trigonal Th₂NaO₃F₃ (space group #143) / r²SCAN / volume of the conventional unit cell (9 atoms) 122.4 Å³
beta-silver orthomolybdate / r2SCAN+rVV10 / volume of the conventional unit cell (56 atoms) 789.0 Å³
tetragonal Nb₂BiKO₆ (space group #121) / LAK / volume of the unit cell 267.0 Å³ / number of formula units Z 2
orthorhombic NbTi₃Ge₂ (space group #38) / r²SCAN / conventional cell volume (36 atoms) 588.6 Å³
tetragonal RuTa₂ (space group #123) / MACE-MPA-0 (machine-learned potential) / unit cell volume 100.5 Å³ / number of atoms in the cell 6 / volume per atom 16.74 Å³
monoclinic WAgNa₄O₆ (space group #12) / r²SCAN / unit cell volume 290.2 Å³ / number of formula units Z 2 / volume per atom 12.09 Å³
rhombohedral ScSbCr₂O₆ (space group #146) / r²SCAN (remark: not the ground state) / volume of the conventional unit cell (hexagonal axes) 333.4 Å³ / number of atoms in the cell 30
rhombohedral PbTiZn₂O₆ (space group #146) / N12 / volume of the conventional unit cell (hexagonal axes, Z = 3) 334.0 Å³